Computed values

r²SCAN-L run on hexagonal Cu5Si in P-62m, #189 finished: V/N = 11.8 Å3/atom
PBEsol run on orthorhombic La2NiCu in Amm2, #38 finished: min. optical phonon freq. at Γ (imag. as negative) = 70.56 1/cm